Simulation summary

Crystal & Symmetry & Method & Result \\
\hline
monoclinic Mg₃Hg₂Se₃Te₂ & Cm, No. 8 & HSE & unit cell volume 601.0 Å³; number of formula units Z 2 \\
tetragonal YAgSb₂ & P4/nmm, No. 129 & r²SCAN & unit cell volume 196.9 Å³; number of atoms in the cell 8 \\